First-principles data

MnGa2 (space group P4/mmm), (110) surface by r²SCAN -> work function φ 3.9 eV
BaSnF₆ (011̄2) grown on CaPtO₃ (010) by r²SCAN+rVV10 -> shortest interatomic distance across the interface 2.16 Å, interface dipole 4.27 eV
Ba₂AgZrS₅ (space group Cmc2₁, No. 36) by HSE06 -> calculated band gap 0.0 eV
Pd₂VSe₆ (space group P3̄m1, No. 164) by r²SCAN -> mass per unit volume 5.97 g/cm^3, energy relative to competing phases 48 meV atom⁻¹, atomization energy per atom 3.57 eV/atom, density of states at the Fermi level 0.19 per eV per atom
LiTlP₂O₇ (space group P2₁, No. 4) by r²SCAN -> electron band mass 0.78 mₑ
AgCu₂AsS₄ (space group I4̄2m, No. 121) by r²SCAN + spin-orbit coupling (remark: The undoped crystal's own electrons and holes change the coefficient by 10 μV/K or more up to 10¹⁹ per cm³ at 600 K and up to 10²⁰ at 900 K, and the second set's often at heavier doping and lower temperature too. Those values hang on the gap, and on giving electrons and holes the same relaxation time. r2SCAN usually makes a gap too narrow. HSE06 gives these bands a gap of 1.21 eV) -> intrinsic σ/τ along the a axis at 300 K 0.00039 ×10¹⁸ per Ω m s, intrinsic σ/τ along the a axis at 600 K 0.075 ×10¹⁸ per Ω m s, intrinsic σ/τ along the a axis at 900 K 0.66 ×10¹⁸ per Ω m s, undoped electrical conductivity over relaxation time along the c axis at 300 K 0.00058 ×10¹⁸ per Ω m s, undoped electrical conductivity over relaxation time along the c axis at 600 K 0.078 ×10¹⁸ per Ω m s, undoped electrical conductivity over relaxation time along the c axis at 900 K 0.55 ×10¹⁸ per Ω m s
Tl₃(SeO₄)₂ (space group R3̄m, No. 166) by r²SCAN+rVV10 -> bandgap calculated with spin–orbit coupling (SOC) 0.00 eV
Cs2KCu2Br6 (space group C2/m) by r²SCAN+U+rVV10 -> local magnetic moment on Cu 0.25 μ_B